DFT results

According to r2SCAN, trigonal CsKLiInCl6 (P3m1) has a unit cell volume of 281.3 Å³ and a number of formula units Z of 1.

At the LDA level, tetragonal W2GaSi3 (P4mm) shows a unit cell volume of 81.56 Å³, a number of formula units Z of 1 and a volume per atom of 13.59 Å³.